Computed values

| crystal | space group | system | theory | result |
|---|---|---|---|---|
| orthorhombic SrSnO3 | Pnma, no. 62 | point defect v_Sr | r²SCAN with HSE06 band edges | transition level above valence band (+2/+1) 0.61 eV; transition level below conduction band (+2/+1) 2.93 eV; transition level above valence band (-1/-2) 1.32 eV; transition level below conduction band (-1/-2) 2.21 eV |
| GaAsP (P fraction 0.4375)/GaAs, (001) orientation, at the in-plane lattice constant of GaAs0.5P0.5 | - | - | HSE06+SOC | electron barrier from the first layer into the second -0.250 eV; hole barrier from the first layer into the second -0.276 eV; calculated first layer's gap 1.93 eV; calculated second layer's gap 1.41 eV |